With DFT (r2SCAN), we obtain for Y<sub>6</sub>Ge<sub>2</sub>PSe<sub>3</sub> in C2/m, no. 12 an electronic density of states at the Fermi level N(E<sub>F</sub>) of 0.18 per eV per atom.
Calculations on Ag<sub>5</sub>Al<sub>3</sub> in Fmm2, no. 42 with DFT (r2SCAN) yield an electronic density of states at the Fermi level N(E<sub>F</sub>) of 0.32 per eV per atom.
Calculations on Mg<sub>6</sub>Ag<sub>2</sub>Zn in Immm, no. 71 with DFT (r2SCAN) yield an electronic density of states at the Fermi level N(E<sub>F</sub>) of 0.29 per eV per atom.
Calculations on CuInTiSe<sub>3</sub> in Cmcm, no. 63 with DFT (r2SCAN) yield an electronic density of states at the Fermi level N(E<sub>F</sub>) of 0.086 per eV per atom.
Calculations on La<sub>6</sub>P<sub>3</sub>TeS<sub>2</sub> in C2/m, no. 12 with r²SCAN+rVV10 yield an electronic density of states at the Fermi level N(E<sub>F</sub>) of 0.39 per eV per atom.
Calculations on CaScIn2 in Fm-3m with DFT (r2SCAN) yield an electronic density of states at the Fermi level N(E<sub>F</sub>) of 0.50 per eV per atom.
Calculations on Ti<sub>4</sub>VIr<sub>5</sub> in Pmmm, no. 47 with DFT (r2SCAN) yield an electronic density of states at the Fermi level N(E<sub>F</sub>) of 0.56 per eV per atom.
Calculations on MoPd<sub>3</sub>Pt<sub>12</sub> in P4/mmm, no. 123 with DFT (r2SCAN) yield an electronic density of states at the Fermi level N(E<sub>F</sub>) of 1.37 per eV per atom.
Calculations on W<sub>3</sub>B<sub>2</sub> in Immm, no. 71 with DFT (r2SCAN) yield an electronic density of states at the Fermi level N(E<sub>F</sub>) of 0.36 per eV per atom.
Calculations on CoRuAlSi in Pmmm, no. 47 with DFT (r2SCAN) yield an electronic density of states at the Fermi level N(E<sub>F</sub>) of 0.22 per eV per atom.
With r²SCAN+rVV10, we obtain for Y5Sb4Se in I4/mmm an electronic density of states at the Fermi level N(E<sub>F</sub>) of 0.22 per eV per atom.
With DFT (r2SCAN), we obtain for La2Pt8Si in Amm2 an electronic density of states at the Fermi level N(E<sub>F</sub>) of 0.43 per eV per atom.